First-principles data

Within r²SCAN, hexagonal Pd3Pt3Sn2 (P6_3/mmc, no. 194) is found to have a density ρ of 14.65 g/cc, a ΔE vs. competing phases of 34 meV per atom, an E_coh per atom of 4.89 eV per atom and a total density of states (TDOS) at E_F of 0.33 per eV per atom.

Sc2ZrTaN5 (P-1) was studied in r²SCAN, where its density ρ equals 6.30 g/cc, its ΔE vs. competing phases equals 44 meV per atom and its E_coh per atom equals 6.85 eV per atom.

Within r²SCAN, hexagonal Ni2Sb3 (P6_3/mmc, no. 194) is found to have a density ρ of 8.09 g/cc, a ΔE vs. competing phases of 67 meV per atom, an E_coh per atom of 3.54 eV per atom and a total density of states (TDOS) at E_F of 0.40 per eV per atom.

MgTaIr2 (I4/mmm) was studied in r²SCAN, where its density ρ equals 15.91 g/cc, its ΔE vs. competing phases equals -27 meV per atom, its E_coh per atom equals 6.66 eV per atom and its total density of states (TDOS) at E_F equals 0.22 per eV per atom.